DFT results

HSEsol run on K2WS4 (Pnma) finished: volume of the unit cell = 776.7 Å³, number of atoms in the cell = 28
r²SCAN run on Ni2MgB2 (Cmmm) finished: volume of the unit cell = 99.00 Å³, number of formula units Z = 2